Formula	Space group	System	Functional	Electronic dielectric constant supplied to AMSET
Sr$_{8}$P$_{5}$I	I-4	-	perturbation theory (r2SCAN)	7.0
BiBaNa	P-62m	-	perturbation theory (r2SCAN)	9.5
HgTe$_{5}$	P3$_{2}$21	temperature: 300, bands: hse06, carriers: electrons, doping: 19	perturbation theory (r2SCAN)	23.2